Simulation summary

HfSeH₂ [R3m] by PET-OMAD-S (machine-learned potential) => cell volume (hexagonal axes, 12 atoms) 139.2 Å³
Rh7Ag [Fm-3m] by GFN1-xTB (tight binding) => volume of the conventional unit cell 473.3 Å³, number of atoms in the cell 32
KInO₂ [R3̄m] by r2SCAN+rVV10 => unit-cell volume (hexagonal axes, Z = 3) 171.5 Å³, volume per atom 14.29 Å³
MnFe₂Co [P4mm] by DFT (PBEsol) => cell volume V 43.47 Å³, number of formula units Z 1, volume per atom 10.87 Å³
Cu₃PS₄ [I4̄2m] by r2SCAN meta-GGA => unit-cell volume (Z = 2) 274.6 Å³
MgGaAlO4 [P4122] by r2SCAN meta-GGA => unit-cell volume (Z = 4) 269.9 Å³
schafarzikite-type ZnSb₂O₄ by HSE06 hybrid DFT => unit cell volume 442.1 Å³, number of atoms in the cell 28, volume per atom 15.79 Å³
Sr2Al2O5 [C2/m] by DFT (PBEsol) => unit cell volume (Z = 2) 227.7 Å³
NiBiO₄ [I4₁md] by DFT (PBEsol) => unit cell volume 277.8 Å³, number of atoms in the cell 24
YPoCl [Pmmn] by r2SCAN+rVV10 => volume of the unit cell (Z = 2) 206.4 Å³
MgSbAsO₆ [P312] by r2SCAN meta-GGA => unit cell volume (Z = 1) 97.47 Å³
TlPbF₆ [Amm2] by r2SCAN meta-GGA => conventional cell volume (16 atoms) 199.0 Å³